With HISS+SOC, we obtain for BaGeSi₂Zn₄ in P4/mmm, no. 123 a volume of the unit cell (8 atoms) of 155.3 Å³. With HSE12+SOC, we obtain for Ti3Mo2 in I4/mmm a unit cell volume (Z = 2) of 162.0 Å³. Calculations on FeGeOSe in Pca2₁, no. 29 with BEEF-vdW (remark: not the ground state) yield a cell volume V (Z = 4) of 309.6 Å³. With r2SCAN, we obtain for Rb2Mo3O9(SeO3) in P63 a cell volume of 557.6 Å³ and a number of atoms in the cell of 36. With BLYP, we obtain for OsTe2 in Pa-3 a cell volume V of 289.3 Å³, a number of atoms in the cell of 12 and a volume per atom of 24.11 Å³. Calculations on S₂TlY in R3m, no. 160 with PBEsol yield a unit cell volume (hexagonal axes) of 302.4 Å³ and a number of formula units Z of 3. With r2SCAN+D4, we obtain for ordered InP₀.₅As₀.₅ in P3m1, no. 156 a unit cell volume (4 atoms) of 107.2 Å³ and a volume per atom of 26.81 Å³. Calculations on BaO₈Se₂Tl₂ in R3̄m, no. 166 with PBEsol yield a unit cell volume (hexagonal axes, Z = 3) of 652.5 Å³. Calculations on Cd2SeTe in Cm with PBEsol yield a unit cell volume of 498.3 Å³ and a number of atoms in the cell of 16. Calculations on Au₂Hg₂Pb in I4/mmm, no. 139 with r2SCAN yield a unit cell volume of 231.8 Å³ and a number of formula units Z of 2. Calculations on ordered Mg₀.₅Cd₀.₅Se in I4₁/amd, no. 141 with HSE06 yield a cell volume V (16 atoms) of 349.1 Å³. Calculations on soda ash in C2, no. 5 with r2SCAN yield a unit cell volume of 270.2 Å³ and a number of formula units Z of 4. With PBEsol, we obtain for HfMnPd in I4mm, no. 107 a volume of the unit cell of 96.33 Å³ and a number of atoms in the cell of 6. With MACE-MPA-0 (machine-learned potential), we obtain for BePb₂SnTe₄ in P2/m, no. 10 a unit cell volume (8 atoms) of 248.0 Å³. With r2SCAN, we obtain for VMoSi2 in Pmm2 a cell volume V (Z = 1) of 55.52 Å³. With MACE-MPA-0 (machine-learned potential), we obtain for InAlAs2 in P3m1 a unit cell volume (4 atoms) of 105.5 Å³. With r2SCAN, we obtain for H₃InLa₂Si in Amm2, no. 38 a cell volume V (Z = 2) of 237.9 Å³. Calculations on triclinic silver dimolybdate with SevenNet-0 (machine-learned potential) yield a unit cell volume (22 atoms) of 324.9 Å³ and a volume per atom of 14.77 Å³. With optB88-vdW, we obtain for CdO₄Rb₂Zr in I4̄, no. 82 a volume of the conventional unit cell (16 atoms) of 320.1 Å³. Calculations on lutetia in Fddd, no. 70 with PBE yield a cell volume V of 1229 Å³ and a number of formula units Z of 16. Calculations on TiPd2Zn3 in P4mm with r2SCAN yield a unit cell volume (Z = 1) of 87.08 Å³ and a volume per atom of 14.51 Å³. Calculations on PtGaSi in F-43m with r2SCAN yield a unit cell volume (12 atoms) of 199.7 Å³ and a volume per atom of 16.64 Å³. With r2SCAN+rVV10, we obtain for AgAsCa₄Se₂ in I4/mmm, no. 139 a unit cell volume of 426.7 Å³ and a number of formula units Z of 2. Calculations on Hf2N2S in P-3m1 with r2SCANh yield a cell volume (Z = 1) of 71.00 Å³. With r2SCAN+D3(BJ), we obtain for thionyl dichloride in P2₁/c, no. 14 a volume of the conventional unit cell (Z = 4) of 368.7 Å³ and a volume per atom of 23.04 Å³. Calculations on titanium(IV) sulfide in P3̄m1, no. 164 with PBE+D3(BJ) yield a unit cell volume (3 atoms) of 53.79 Å³. With r2SCAN, we obtain for MoPdTi₂ in P4/mmm, no. 123 a unit cell volume of 62.49 Å³ and a number of formula units Z of 1. With r2SCAN, we obtain for BW₄Y in C2/m, no. 12 a cell volume V (144 atoms) of 2434 Å³. Calculations on AlBa₆Ho₃O₁₂ in R3̄, no. 148 with HSE06 yield a unit cell volume (hexagonal axes, Z = 3) of 1100 Å³ and a volume per atom of 16.66 Å³. With r2SCAN+rVV10, we obtain for ScGeTe3 in P21/m a conventional cell volume (10 atoms) of 296.7 Å³. With MS1, we obtain for Pd₆STe₅ in R32, no. 155 a volume of the unit cell (hexagonal axes) of 731.2 Å³ and a number of formula units Z of 3. With vdW-DF-cx, we obtain for CsHgRb in R3m, no. 160 a unit cell volume (hexagonal axes, Z = 3) of 574.0 Å³ and a volume per atom of 63.78 Å³.